First-principles data

Crystal; Space group; System; Theory; Lowest zone-center optical phonon frequency (negative if imaginary) [cm-1]; Average high-frequency dielectric constant; Static refractive index n(0) averaged over directions
RbKScF5; Pmmm; on the lattice of RbKAlF5; PBEsol; -109.1; 2.118; 1.455